EAM (force field) predicts that Fe2Co3PdNi2 (space group Cmmm) has a unit cell volume (16 atoms) of 188.3 Å³ and a volume per atom of 11.77 Å³.